{"compound": "intermetallic Sc2Co2Al", "space_group": "Cmmm, No. 65", "method": "r2SCAN", "T_C [K]": 523, "mean-field ordering temperature [K]": 810, "Weiss temperature θ_W [K]": 810, "magnon bandwidth [meV]": 948}
{"compound": "EuMnOTe2", "space_group": "C2/m, No. 12", "method": "r²SCAN+U", "T_C [K]": 293, "mean-field ordering temperature [K]": 386, "Weiss temperature θ_W [K]": 162, "magnon bandwidth [meV]": 98}
{"compound": "ZrTiZnIn", "space_group": "P4mm", "method": "r2SCAN", "T_C [K]": 162, "mean-field ordering temperature [K]": 288, "Weiss temperature θ_W [K]": 288, "magnon bandwidth [meV]": 303}
{"compound": "barium bismuth rhodium oxide Ba2BiRhO6", "space_group": "Fm-3m, No. 225", "method": "r2SCAN", "T_C [K]": 190, "mean-field ordering temperature [K]": 241, "Weiss temperature θ_W [K]": 241, "magnon bandwidth [meV]": 90}
{"compound": "Sc6NiSn2", "space_group": "P-62m", "method": "r2SCAN", "T_C [K]": 384, "mean-field ordering temperature [K]": 492, "Weiss temperature θ_W [K]": 492, "magnon bandwidth [meV]": 276}
{"compound": "potassium scandium chromium selenide K3Sc2CrSe6", "space_group": "C2/m, No. 12", "method": "r²SCAN+rVV10", "T_C [K]": 8.0, "mean-field ordering temperature [K]": 16, "Weiss temperature θ_W [K]": 16, "magnon bandwidth [meV]": 4.3}
{"compound": "rubidium gadolinium fluoride RbGdF4", "space_group": "P4/mmm, No. 123", "method": "r2SCAN", "T_C [K]": 0.13, "mean-field ordering temperature [K]": 0.34, "Weiss temperature θ_W [K]": 0.34, "magnon bandwidth [meV]": 0.058}
{"compound": "vanadium chromium iron silicide VCrFeSi", "space_group": "F-43m, No. 216", "method": "r2SCAN", "T_C [K]": 623, "mean-field ordering temperature [K]": 876, "Weiss temperature θ_W [K]": -1060, "magnon bandwidth [meV]": 851}
{"compound": "CuN4H12I4", "space_group": "C2/m, No. 12", "method": "r²SCAN+U+rVV10", "T_C [K]": 0.65, "mean-field ordering temperature [K]": 0.94, "Weiss temperature θ_W [K]": 0.94, "magnon bandwidth [meV]": 0.97, "spin stiffness D [meV Å²]": 3.5, "exchange constant A [pJ/m]": 0.00}
{"compound": "Na3NiSiO4(CO3)", "space_group": "P2_1/m, No. 11", "method": "r²SCAN+U", "T_C [K]": 11, "mean-field ordering temperature [K]": 32, "Weiss temperature θ_W [K]": 32, "magnon bandwidth [meV]": 28, "spin stiffness D [meV Å²]": 16, "exchange constant A [pJ/m]": 0.04}
{"compound": "pseudo-hollandite RbCr5Se8", "method": "r2SCAN", "T_C [K]": 156, "mean-field ordering temperature [K]": 283, "Weiss temperature θ_W [K]": 257, "magnon bandwidth [meV]": 79}
{"compound": "intermetallic Ti2V3Cr", "space_group": "R-3m, No. 166", "method": "r2SCAN", "T_C [K]": 382, "mean-field ordering temperature [K]": 643, "Weiss temperature θ_W [K]": -542, "magnon bandwidth [meV]": 385}